First-principles data

RPBE predicts that fcc elemental ruthenium has a conventional cell volume of 56.13 Å³ and a number of atoms in the cell of 4.

r2SCAN+rVV10 gives Cs2Hg2NpSe5 (space group P2/c, #13) a conventional cell volume (20 atoms) of 657.2 Å³ and a volume per atom of 32.86 Å³.

GFN1-xTB (tight binding) gives TaSi3CGe3 (space group Pmm2, #25) a conventional cell volume of 124.2 Å³ and a number of atoms in the cell of 8.

PBEsol+D3 gives SnZnSe2 (space group P3m1) a conventional cell volume (8 atoms) of 212.8 Å³.

AM05 predicts that vanadium metal (space group Im-3m, #229) has a conventional cell volume (2 atoms) of 25.86 Å³ and a volume per atom of 12.93 Å³.

r2SCAN gives NdCo3Ga2 (space group P6/mmm, #191) a conventional cell volume (18 atoms) of 276.1 Å³ and a volume per atom of 15.34 Å³.

WC gives Ti2InAl (space group I-4m2) a conventional cell volume (8 atoms) of 138.9 Å³.

LDA predicts that SrMg4Hf (space group P-6m2) has a conventional cell volume (12 atoms) of 294.5 Å³.